Calculated properties

Ba4Au3In in Pmm2 by r²SCAN => mean Bader basin volume V_Bader of Ba 31.6 Å³, mean Bader basin volume V_Bader of Au 38.9 Å³, mean Bader basin volume V_Bader of In 40.3 Å³
tetragonal LaNi2GaAs in #129 by r²SCAN => mean Bader basin volume V_Bader of La 20.4 Å³, mean Bader basin volume V_Bader of Ni 14.3 Å³, mean Bader basin volume V_Bader of Ga 16.3 Å³, mean Bader basin volume V_Bader of As 19.6 Å³
tetragonal FrNaCdS2 in #119 by r2SCAN+rVV10 => mean Bader basin volume V_Bader of Fr 41.8 Å³, mean Bader basin volume V_Bader of Na 8.4 Å³, mean Bader basin volume V_Bader of Cd 21.4 Å³, mean Bader basin volume V_Bader of S 34.1 Å³
hexagonal Zr6SiAs2 in #189 by r²SCAN => mean Bader basin volume V_Bader of Zr 17.3 Å³, mean Bader basin volume V_Bader of Si 23.3 Å³, mean Bader basin volume V_Bader of As 25.8 Å³
rhombohedral MnSO3 in #148 by r2SCAN+U => mean Bader basin volume V_Bader of Mn 10.5 Å³, mean Bader basin volume V_Bader of S 12.6 Å³, mean Bader basin volume V_Bader of O 13.9 Å³
rhombohedral AcBeH5 in #167 by r²SCAN => mean Bader basin volume V_Bader of Ac 22.6 Å³, mean Bader basin volume V_Bader of Be 1.9 Å³, mean Bader basin volume V_Bader of H 8.9 Å³
tetragonal Sr5PdAu2 in #140 by r²SCAN => mean Bader basin volume V_Bader of Sr 24.3 Å³, mean Bader basin volume V_Bader of Pd 56.2 Å³, mean Bader basin volume V_Bader of Au 40.7 Å³
rhombohedral Dy(HCO2)3 in #160 by r²SCAN => mean Bader basin volume V_Bader of Dy 13.3 Å³, mean Bader basin volume V_Bader of H 4.2 Å³, mean Bader basin volume V_Bader of C 5.6 Å³, mean Bader basin volume V_Bader of O 13.2 Å³
Mg6AgGa2 in C2/m by r²SCAN => mean Bader basin volume V_Bader of Mg 10.3 Å³, mean Bader basin volume V_Bader of Ag 32.7 Å³, mean Bader basin volume V_Bader of Ga 40.9 Å³
triclinic BaFeCr2O8 in #2 by r2SCAN+U => mean Bader basin volume V_Bader of Ba 23.9 Å³, mean Bader basin volume V_Bader of Fe 8.8 Å³, mean Bader basin volume V_Bader of Cr 7.3 Å³, mean Bader basin volume V_Bader of O 16.3 Å³
HAsO2 in Pna21 by r2SCAN+rVV10 => mean Bader basin volume V_Bader of H 1.5 Å³, mean Bader basin volume V_Bader of As 17.7 Å³, mean Bader basin volume V_Bader of O 15.1 Å³
orthorhombic PdGe3Te4 in #44 by r2SCAN+rVV10 => mean Bader basin volume V_Bader of Pd 20.0 Å³, mean Bader basin volume V_Bader of Ge 19.2 Å³, mean Bader basin volume V_Bader of Te 29.5 Å³
monoclinic Mo2Ga2Al7 in #12 by r²SCAN => mean Bader basin volume V_Bader of Mo 26.3 Å³, mean Bader basin volume V_Bader of Ga 21.5 Å³, mean Bader basin volume V_Bader of Al 11.4 Å³
orthorhombic AgInSnSe3 in #63 by r2SCAN+rVV10 => mean Bader basin volume V_Bader of Ag 22.0 Å³, mean Bader basin volume V_Bader of In 16.5 Å³, mean Bader basin volume V_Bader of Sn 23.3 Å³, mean Bader basin volume V_Bader of Se 28.9 Å³
tetragonal Sr2NiIr3Sb4 in #115 by r²SCAN => mean Bader basin volume V_Bader of Sr 18.4 Å³, mean Bader basin volume V_Bader of Ni 16.4 Å³, mean Bader basin volume V_Bader of Ir 25.4 Å³, mean Bader basin volume V_Bader of Sb 22.6 Å³
rhombohedral Y2Fe17 in R-3m by r²SCAN => mean Bader basin volume V_Bader of Y 14.7 Å³, mean Bader basin volume V_Bader of Fe 13.6 Å³
orthorhombic BaAg2CrSe4 in #23 by r2SCAN+rVV10 => mean Bader basin volume V_Bader of Ag 21.7 Å³, mean Bader basin volume V_Bader of Ba 27.1 Å³, mean Bader basin volume V_Bader of Cr 11.7 Å³, mean Bader basin volume V_Bader of Se 31.1 Å³
Ca2NiRhGe2 in P-4m2 by r²SCAN => mean Bader basin volume V_Bader of Ca 14.8 Å³, mean Bader basin volume V_Bader of Ni 14.6 Å³, mean Bader basin volume V_Bader of Rh 19.7 Å³, mean Bader basin volume V_Bader of Ge 27.1 Å³
GeSiSe3 in P-31m by r2SCAN+rVV10 => mean Bader basin volume V_Bader of Ge 16.2 Å³, mean Bader basin volume V_Bader of Si 10.4 Å³, mean Bader basin volume V_Bader of Se 30.0 Å³
monoclinic Tl3PaPu2Te6 in #12 by r2SCAN+rVV10 => mean Bader basin volume V_Bader of Tl 32.5 Å³, mean Bader basin volume V_Bader of Pa 23.8 Å³, mean Bader basin volume V_Bader of Pu 24.2 Å³, mean Bader basin volume V_Bader of Te 43.0 Å³
monoclinic NaFeV2O7 in #5 by r2SCAN+U => mean Bader basin volume V_Bader of Na 8.5 Å³, mean Bader basin volume V_Bader of Fe 7.7 Å³, mean Bader basin volume V_Bader of V 7.4 Å³, mean Bader basin volume V_Bader of O 15.6 Å³
monoclinic Ca2OClF in #12 by r²SCAN => mean Bader basin volume V_Bader of Ca 13.0 Å³, mean Bader basin volume V_Bader of O 19.1 Å³, mean Bader basin volume V_Bader of Cl 32.9 Å³, mean Bader basin volume V_Bader of F 15.0 Å³
orthorhombic Pt5Zn2Ga in #55 by r²SCAN => mean Bader basin volume V_Bader of Pt 17.4 Å³, mean Bader basin volume V_Bader of Zn 9.8 Å³, mean Bader basin volume V_Bader of Ga 10.1 Å³
orthorhombic AgCu3S2 in #72 by r²SCAN => mean Bader basin volume V_Bader of Ag 19.2 Å³, mean Bader basin volume V_Bader of Cu 17.2 Å³, mean Bader basin volume V_Bader of S 21.5 Å³
elpasolite K2NaScF6 by r²SCAN => mean Bader basin volume V_Bader of K 19.7 Å³, mean Bader basin volume V_Bader of Na 7.3 Å³, mean Bader basin volume V_Bader of Sc 7.9 Å³, mean Bader basin volume V_Bader of F 15.9 Å³
tetragonal LiClO2 in #138 by r2SCAN+rVV10 => mean Bader basin volume V_Bader of Li 3.1 Å³, mean Bader basin volume V_Bader of Cl 19.2 Å³, mean Bader basin volume V_Bader of O 16.2 Å³
ThTe in Pm-3m by r2SCAN+rVV10 => mean Bader basin volume V_Bader of Th 26.1 Å³, mean Bader basin volume V_Bader of Te 30.7 Å³
tetragonal FeAl2O4 in #141 by r2SCAN+U => mean Bader basin volume V_Bader of Fe 10.9 Å³, mean Bader basin volume V_Bader of Al 3.2 Å³, mean Bader basin volume V_Bader of O 12.6 Å³
monoclinic TaVP4 in #8 by r²SCAN => mean Bader basin volume V_Bader of Ta 12.3 Å³, mean Bader basin volume V_Bader of V 8.9 Å³, mean Bader basin volume V_Bader of P 16.9 Å³
orthorhombic Mn2CoGa in #44 by r²SCAN => mean Bader basin volume V_Bader of Mn 12.1 Å³, mean Bader basin volume V_Bader of Co 13.5 Å³, mean Bader basin volume V_Bader of Ga 14.6 Å³
triclinic AcB2O4I in #2 by r²SCAN => mean Bader basin volume V_Bader of Ac 22.1 Å³, mean Bader basin volume V_Bader of B 1.5 Å³, mean Bader basin volume V_Bader of O 15.0 Å³, mean Bader basin volume V_Bader of I 44.2 Å³
Y2Cu2O2TeSe in P4mm by r²SCAN => mean Bader basin volume V_Bader of Y 13.7 Å³, mean Bader basin volume V_Bader of Cu 13.7 Å³, mean Bader basin volume V_Bader of O 13.0 Å³, mean Bader basin volume V_Bader of Te 33.0 Å³, mean Bader basin volume V_Bader of Se 26.1 Å³